Computed values

## HfMnCl$_{6}$ in R$\bar{3}$, #148
r2SCAN + SOC results
MCA constant: -0.071 MJ/m³
anisotropy energy E$_{ani}$: -0.084 meV per magnetic atom

## Pd$_{6}$Co$_{2}$Fe in C2/m, #12
r2SCAN + SOC results
MCA constant: 0.66 MJ/m³
anisotropy energy E$_{ani}$: 0.17 meV per magnetic atom
magnetocrystalline anisotropy field μ₀H_A: 2.0 T
magnetic hardness parameter κ: 1.08
theoretical maximum energy product: 141 kJ/m³
spin magnetization: 0.84 T